Crystal, Symmetry, Theory, Result
ScNi2Al2, P4/nmm, DFT (r2SCAN), "electrons per atom (filled shells, Sc 3d) 1.8; band centre from the Fermi level (filled shells, Sc 3d) -2.01 eV; electrons per atom (filled shells, Ni 3d) 8.9; band centre from the Fermi level (filled shells, Ni 3d) -2.18 eV; electrons per atom (filled shells, Al 3p) 2.5; band centre from the Fermi level (filled shells, Al 3p) -3.24 eV"
CsRb2I2Br, I4/mmm, r²SCAN+rVV10, "electrons per atom (filled shells, Br 4p) 5.8; band centre from the valence band top (filled shells, Br 4p) -0.83 eV"
orthorhombic ErGa, No. 63, DFT (r2SCAN), "electrons per atom (filled shells, Er 5d) 1.9; band centre from the Fermi level (filled shells, Er 5d) -1.73 eV; electrons per atom (filled shells, Ga 4s) 1.1; band centre from the Fermi level (filled shells, Ga 4s) -6.29 eV; electrons per atom (filled shells, Ga 4p) 2.4; band centre from the Fermi level (filled shells, Ga 4p) -1.97 eV"
triclinic Li2OsO4, No. 2, DFT (r2SCAN), "electrons per atom (filled shells, Os 5d) 5.1; band centre from the valence band top (filled shells, Os 5d) -5.43 eV; electrons per atom (filled shells, O 2p) 4.9; band centre from the valence band top (filled shells, O 2p) -4.17 eV"
β-calcium tetrahydroborate, No. 84, DFT (r2SCAN), "electrons per atom (filled shells, B 2p) 2.9; band centre from the valence band top (filled shells, B 2p) -1.33 eV; electrons per atom (filled shells, H 1s) 1.0; band centre from the valence band top (filled shells, H 1s) -2.53 eV"
monoclinic C11H10N2O3, No. 11, r²SCAN+rVV10, "electrons per atom (filled shells, N 2p) 2.7; band centre from the valence band top (filled shells, N 2p) -6.07 eV"
Cs2Al2Sb2O7, P-3m1, DFT (r2SCAN), "electrons per atom (filled shells, Cs 5p) 5.9; band centre from the valence band top (filled shells, Cs 5p) -6.56 eV; electrons per atom (filled shells, Al 3p) 0.7; band centre from the valence band top (filled shells, Al 3p) -3.01 eV; electrons per atom (filled shells, Sb 5s) 1.4; band centre from the valence band top (filled shells, Sb 5s) -5.56 eV"
orthorhombic SrCo2Fe(PO4)3, No. 74, r²SCAN+U, "electrons per atom (filled shells, Co 3d) 7.2; band centre from the valence band top (filled shells, Co 3d) -2.53 eV; electrons per atom (filled shells, Fe 3d) 5.6; band centre from the valence band top (filled shells, Fe 3d) -6.60 eV; electrons per atom (filled shells, P 3p) 1.0; band centre from the valence band top (filled shells, P 3p) -5.99 eV"
monoclinic CrTa2O6, No. 14, r²SCAN+U, "electrons per atom (filled shells, Cr 3d) 4.3; band centre from the valence band top (filled shells, Cr 3d) -2.65 eV; electrons per atom (filled shells, Ta 5d) 2.3; band centre from the valence band top (filled shells, Ta 5d) -7.06 eV; electrons per atom (filled shells, O 2p) 4.9; band centre from the valence band top (filled shells, O 2p) -5.82 eV"
orthorhombic Ba2Ni3Si5, No. 72, DFT (r2SCAN), "electrons per atom (filled shells, Ba 5p) 6.0; band centre from the Fermi level (filled shells, Ba 5p) -13.81 eV; electrons per atom (filled shells, Ni 3d) 9.0; band centre from the Fermi level (filled shells, Ni 3d) -2.23 eV; electrons per atom (filled shells, Si 3p) 3.2; band centre from the Fermi level (filled shells, Si 3p) -3.60 eV"
Sr2CrPd3As4, P-4m2, DFT (r2SCAN), "electrons per atom (filled shells, Cr 3d) 5.0; band centre from the Fermi level (filled shells, Cr 3d) -1.85 eV; electrons per atom (filled shells, Pd 4d) 9.3; band centre from the Fermi level (filled shells, Pd 4d) -3.39 eV; electrons per atom (filled shells, As 4s) 1.7; band centre from the Fermi level (filled shells, As 4s) -11.22 eV"
triclinic VNi4Pd2, No. 1, DFT (r2SCAN), "electrons per atom (filled shells, V 3d) 3.8; band centre from the Fermi level (filled shells, V 3d) -2.55 eV; electrons per atom (filled shells, Ni 3d) 8.8; band centre from the Fermi level (filled shells, Ni 3d) -2.01 eV; electrons per atom (filled shells, Pd 4d) 9.3; band centre from the Fermi level (filled shells, Pd 4d) -3.70 eV"
tetragonal MgHfAgIn, No. 99, DFT (r2SCAN), "electrons per atom (filled shells, In 5p) 2.6; band centre from the Fermi level (filled shells, In 5p) -3.07 eV"
cubic Fr2PoBr6, No. 225, r²SCAN+rVV10, "electrons per atom (filled shells, Po 6p) 2.7; electrons per atom (filled shells, Br 4p) 5.5; band centre from the valence band top (filled shells, Br 4p) -1.15 eV"
tetragonal Ba2PdPt4Sb3, No. 115, DFT (r2SCAN), "electrons per atom (filled shells, Ba 5p) 6.0; band centre from the Fermi level (filled shells, Ba 5p) -13.27 eV; electrons per atom (filled shells, Pd 4d) 9.5; band centre from the Fermi level (filled shells, Pd 4d) -2.13 eV; electrons per atom (filled shells, Pt 5d) 9.2; band centre from the Fermi level (filled shells, Pt 5d) -3.18 eV"
monoclinic Sn2SiSe4, No. 14, r²SCAN+rVV10, "electrons per atom (filled shells, Sn 5s) 1.9; band centre from the valence band top (filled shells, Sn 5s) -5.52 eV; electrons per atom (filled shells, Sn 5p) 1.7; electrons per atom (filled shells, Si 3p) 2.3; electrons per atom (filled shells, Se 4p) 4.5; band centre from the valence band top (filled shells, Se 4p) -2.75 eV"
Li2VO(P2O7), P21/c, r²SCAN+U, "electrons per atom (filled shells, V 3d) 3.0; band centre from the valence band top (filled shells, V 3d) -3.06 eV; electrons per atom (filled shells, P 3p) 1.1; band centre from the valence band top (filled shells, P 3p) -6.47 eV; electrons per atom (filled shells, O 2p) 5.0; band centre from the valence band top (filled shells, O 2p) -3.98 eV"
triclinic Hg2CdMnO6, No. 2, r²SCAN+U, "electrons per atom (filled shells, Hg 5d) 9.7; band centre from the valence band top (filled shells, Hg 5d) -5.99 eV; electrons per atom (filled shells, Cd 4d) 9.9; band centre from the valence band top (filled shells, Cd 4d) -7.05 eV; electrons per atom (filled shells, Mn 3d) 4.8; band centre from the valence band top (filled shells, Mn 3d) -5.00 eV"
Sc2Mn3Ge, Ama2, DFT (r2SCAN), "electrons per atom (filled shells, Sc 3d) 1.9; band centre from the Fermi level (filled shells, Sc 3d) -1.63 eV; electrons per atom (filled shells, Mn 3d) 5.6; band centre from the Fermi level (filled shells, Mn 3d) -2.86 eV; electrons per atom (filled shells, Ge 4s) 1.5; band centre from the Fermi level (filled shells, Ge 4s) -9.32 eV"
orthorhombic CaLa3Sn2, No. 72, DFT (r2SCAN), "electrons per atom (filled shells, Sn 5p) 3.2; band centre from the Fermi level (filled shells, Sn 5p) -1.60 eV"
monoclinic CsRbGeOS2, No. 12, r²SCAN+rVV10, "electrons per atom (filled shells, Ge 4p) 1.6; band centre from the valence band top (filled shells, Ge 4p) -4.82 eV; electrons per atom (filled shells, O 2p) 5.0; band centre from the valence band top (filled shells, O 2p) -2.97 eV; electrons per atom (filled shells, S 3p) 4.9; band centre from the valence band top (filled shells, S 3p) -0.92 eV"
Li4ZrNbTe2O12, P1, DFT (r2SCAN), "electrons per atom (filled shells, Te 5p) 1.3; band centre from the Fermi level (filled shells, Te 5p) -8.00 eV; electrons per atom (filled shells, O 2p) 4.9; band centre from the Fermi level (filled shells, O 2p) -4.88 eV"
Sr4AlRuO8, Cmmm, DFT (r2SCAN), "electrons per atom (filled shells, Al 3p) 0.6; band centre from the valence band top (filled shells, Al 3p) -4.18 eV; electrons per atom (filled shells, Ru 4d) 5.6; band centre from the valence band top (filled shells, Ru 4d) -4.30 eV; electrons per atom (filled shells, O 2p) 5.2; band centre from the valence band top (filled shells, O 2p) -2.40 eV"
tetragonal ScZr2InB, No. 123, DFT (r2SCAN), "electrons per atom (filled shells, In 5p) 2.7; band centre from the Fermi level (filled shells, In 5p) -1.77 eV; electrons per atom (filled shells, B 2p) 2.6; band centre from the Fermi level (filled shells, B 2p) -2.08 eV"